According to r²SCAN, Ba2Cu(AsO4)2 (C2/m) has an energy above hull of 5 meV/atom, a cohesive energy of 4.85 eV/atom and a density of 4.56 g/cm³.
At the r2SCAN+U level, K2CaVF6 (Fm-3m) shows an energy above hull of 17 meV/atom and a density of 3.02 g/cm³.
According to r2SCAN+rVV10, C12H22IPSi (P21) has an energy above hull of 72 meV/atom, a cohesive energy of 4.31 eV/atom, a density of 1.55 g/cm³ and a formation energy with spin-orbit coupling of -0.158 eV/atom.
According to r²SCAN, KYP2S6 (P-1) has an energy above hull of 0.0 meV/atom, a cohesive energy of 4.08 eV/atom and a density of 2.64 g/cm³.
According to r2SCAN+rVV10, ZnMnGa4Se8 (P-4) has an energy above hull of 1 meV/atom, a cohesive energy of 3.54 eV/atom and a density of 5.06 g/cm³.
At the r²SCAN level, TlZnRuF6 (Imma) shows an energy above hull of 44 meV/atom, a cohesive energy of 3.81 eV/atom, a density of 5.74 g/cm³ and a formation energy with spin-orbit coupling of -2.107 eV/atom.
According to r2SCAN+rVV10, mercury(II) cyanamide (P21/c) has an energy above hull of 439 meV/atom, a cohesive energy of 4.10 eV/atom, a density of 6.65 g/cm³ and a formation energy with spin-orbit coupling of 0.418 eV/atom. Experiment gives HgCN2 (phase not stated) a formation enthalpy of 276 kJ/mol (298 K).
At the r²SCAN level, Ba2Sr3 (R-3m) shows an energy above hull of 0.0 meV/atom, a cohesive energy of 1.91 eV/atom and a density of 2.93 g/cm³.
According to r²SCAN, KLiPdF5 (C2/c) has an energy above hull of 35 meV/atom, a cohesive energy of 3.70 eV/atom and a density of 3.39 g/cm³.
According to r2SCAN+rVV10, Rb3UNp2S6 (C2/m) has an energy above hull of 0.0 meV/atom, a cohesive energy of 4.94 eV/atom, a density of 5.62 g/cm³ and a formation energy with spin-orbit coupling of -1.832 eV/atom.
According to r2SCAN+U+rVV10, MnPa6Cl15 (Fmm2) has an energy above hull of 146 meV/atom, a density of 5.10 g/cm³ and a formation energy with spin-orbit coupling of -1.765 eV/atom.
At the r²SCAN level, MnPuO4(OH)2 (Cm) shows an energy above hull of 119 meV/atom, a cohesive energy of 4.69 eV/atom, a density of 6.08 g/cm³ and a formation energy with spin-orbit coupling of -1.919 eV/atom.
According to r2SCAN+rVV10, RbZn2InCl6 (C2/c) has an energy above hull of 33 meV/atom, a cohesive energy of 2.98 eV/atom and a density of 3.22 g/cm³.
At the r2SCAN+rVV10 level, Na2PbHgCl6 (R3) shows an energy above hull of 44 meV/atom, a cohesive energy of 2.91 eV/atom, a density of 4.21 g/cm³ and a formation energy with spin-orbit coupling of -1.472 eV/atom.
At the r2SCAN+rVV10 level, C20H12Cl2N2 (P-1) shows an energy above hull of 290 meV/atom, a cohesive energy of 5.38 eV/atom and a density of 1.52 g/cm³.
At the r²SCAN level, K3ScCr2Se6 (C2/m) shows an energy above hull of 19 meV/atom, a cohesive energy of 3.75 eV/atom and a density of 4.20 g/cm³.